First-principles data

Q: What does r2SCAN+U give for Cu2GaCrO4 [P-3m1] (at 600 K)?
A: The lattice thermal conductivity within one 100 nm grain (a) is 8.7 W/(m K), the lattice thermal conductivity within one 100 nm grain (b) is 8.7 W/(m K) and the lattice thermal conductivity within one 100 nm grain (c) is 11 W/(m K).

Q: What does r2SCAN give for TiCo4Al [F-43m]?
A: The electrons per atom (filled shells, Ti 3d) is 2.9, the band centre from the Fermi level (filled shells, Ti 3d) is -2.40 eV, the electrons per atom (filled shells, Co 3d) is 7.8, the band centre from the Fermi level (filled shells, Co 3d) is -2.85 eV, the electrons per atom (filled shells, Al 3p) is 2.7 and the band centre from the Fermi level (filled shells, Al 3p) is -3.95 eV.

Q: What does r2SCAN+rVV10 give for Sr5P8 [C2/m] (temperature: 600 K)?
A: The cubic forces at classical thermal displacements percent of harmonic is 26, the four phonon percent of heat carrying phonons scattering is 15 and the tunnelling percent of conductivity is 13.

Q: What does r2SCAN give for Ti2Co2Cu2PbAl [P-4m2]?
A: The volume is 13.8 Å³/atom.

Task: estimate the r2SCAN+rVV10 result for amorphous (Hf0.54Zr0.46)O2 (remark: a learned potential made the glass; this method failed its lab check; its conductivities tend to be low).
Answer: Allen-Feldman thermal conductivity at 300 K 0.879 W/(m K) and thermal diffusivity at 300 K 0.349 mm²/s

Task: estimate the r2SCAN+rVV10 result for SiS [Cmc2_1] (temperature: 300 K).
Answer: frequency below which heat is carried (50%) 121 cm-1 and frequency below which heat is carried (90%) 261 cm-1

Q: What does HSE06 give for Tl2ErYSe4 [P2/m] (remark: 4f levels left out)?
A: The calculated least direct gap is 1.85 eV, the calculated band gap with spin-orbit coupling is 1.53 eV and the calculated least direct gap with spin-orbit coupling is 1.80 eV.

Task: estimate the r2SCAN result for VPt8Zn2 [C2/m].
Answer: states at the Fermi level 0.84 per eV per atom

Task: estimate the r2SCAN result for Sr6HfO8 [Fm-3m].
Answer: bulk over shear modulus 1.59, longitudinal sound speed 5.70 km/s, transverse sound speed 3.33 km/s, mean sound speed 3.70 km/s, Debye temperature 425 K and minimum lattice thermal conductivity 1.0 W/(m K)

Q: What does HSE06 give for BeCdGe2P4(100) surface [I-4] (outermost layer a half layer of P, subsurface P, from the bulk band edges)?
A: The surface ionization energy is 5.53 eV.

Task: estimate the r2SCAN result for Ti3C2O2 [R-3m].
Answer: volume 11.1 Å³/atom

Q: What does r2SCAN give for Mg5Pt2 [Ibam]?
A: The states at the Fermi level is 0.38 per eV per atom.

Q: What does r2SCAN+U+rVV10 give for CuCo2Cl6 [C2/c]?
A: The nearest neighbours (Cu–Cl) is 2.25 Å and the nearest neighbours (Co–Cl) is 2.27 Å.

Q: What does PBE0 give for W_Hf-F_O in HfZrO4 [Pc] (atomically ordered alloy)?
A: The transition level above valence band (+3/+2) is 3.26 eV, the transition level above valence band (+2/+1) is 3.58 eV, the transition level above valence band (+1/0) is 4.81 eV and the transition level above valence band (0/-1) is 5.14 eV.

Task: estimate the r2SCAN + spin-orbit coupling result for holes in LiTaO2 [P63/mmc].
Answer: highest power factor over relaxation time (with a coefficient of at least 100 microvolt per K, 600 K) 11 ×10¹⁰ W/(m K² s)

Task: estimate the r2SCAN+rVV10 result for Mg(10-10) [P6_3/mmc] with a Ti2N(210) [P4_2/mnm] overlayer.
Answer: work of separation 2.40 J/m², shortest distance across 2.16 Å and contact potential 0.476 eV

Task: estimate the r2SCAN result for BaNiGa2(001) surface [Cmcm] (7.1 Å thick film).
Answer: density of states within about 0.2 eV of the Fermi level 0.565 states/eV per atom

Q: What does r2SCAN+rVV10 give for NiPd2Se6 [C2/m]?
A: The plasma frequency is 2.31 eV, the rms Fermi velocity is 3.97 ×10⁵ m/s, the resistivity times mean free path is 37.8 ×10⁻¹⁶ Ω m², the lowest plasma frequency is 2.14 eV, the highest plasma frequency is 2.45 eV and the resistivity times mean free path along best axis is 34.7 ×10⁻¹⁶ Ω m².

Task: estimate the HSE06 result for neutral O_i in Hf4GaSnN2 [P-6m2] (32-atom supercell, elemental reference states) (remark: doubtful: it includes the strain energy of another functional's geometry).
Answer: formation energy -2.79 eV

Q: What does a test of r2SCAN+rVV10's magnetic order (no splitting calculated) give for CoBr2 [P-3m1]?
A: The mean altermagnetic splitting in HSE06 is 0.000 eV.

Task: estimate the r2SCAN result for SrGa2O4 [P21/c].
Answer: mean Bader charge (Sr) 1.66 e, mean Bader charge (Ga) 1.91 e and mean Bader charge (O) -1.37 e

Q: What does r2SCAN give for Ca2C3 [Pnnm]?
A: The formation energy is -0.31 eV/atom.

Task: estimate the r2SCAN result for reidite (ZrSiO4) [I41/a].
Answer: formation energy -3.40 eV/atom
Measurements on ZrSiO4 (phase not stated) find a formation enthalpy of -2036 kJ/mol, or -3.517 eV/atom (298 K).

Q: What does r2SCAN give for VNi4Pt4 [I4/mmm]?
A: The colour CIELAB (L*) is 88, the colour CIELAB (a*) is -1, the colour CIELAB (b*) is 1 and the colour CIELAB (C*) is 1.

Q: What does r2SCAN+rVV10 give for BiMnSe2 [R-3m]?
A: The mean Bader charge (Bi) is 0.39 e, the mean Bader charge (Mn) is 1.18 e and the mean Bader charge (Se) is -0.79 e.

Task: estimate the r2SCAN result for Ti2RhCu3 [Fddd].
Answer: field gradient Vzz (Ti) 2.67 ×10²¹ V/m², field gradient's asymmetry (Ti) 0.36, quadrupole coupling size (Ti) 15.9 MHz, highest NQR line (Ti) 3.37 MHz, field gradient Vzz (Rh) -4.59 ×10²¹ V/m² and field gradient's asymmetry (Rh) 0.46

Task: estimate the r2SCAN result for NaTlMg2F6 [P4/mmm].
Answer: calculated band gap 5.02 eV

Task: estimate the r2SCAN result for AlTaO4 [Pnc2].
Answer: strongest Raman line 761 cm-1, strongest Raman line percent of area 29, strongest Raman line efficiency 160 ×10⁻⁹ per cm per sr, total Raman efficiency 560 ×10⁻⁹ per cm per sr and mean electronic permittivity 4.32

Task: estimate the r2SCAN + spin-orbit coupling result for BaCrS3 [P63/mmc].
Answer: magnetic anisotropy constant 0.098 MJ/m³ and magnetic anisotropy energy 0.068 meV per magnetic atom

Task: estimate the r2SCAN result for BiGeF7 [P2_1] (temperature: 300 K).
Answer: frequency below which heat is carried (50%) 42 cm-1 and frequency below which heat is carried (90%) 383 cm-1

Q: What does r2SCAN give for FePd6Te [P4/mmm]?
A: The volume is 15.6 Å³/atom.

Task: estimate the HSE06 result for HfTaNbC3 [Imm2] (-1% uniaxial deformation along [100]).
Answer: density of states within about 0.2 eV of the Fermi level 0.247 states/eV per atom, energy relative to the unstrained cell 1.932 meV/atom and uniaxial stress, positive in tension -5.459 GPa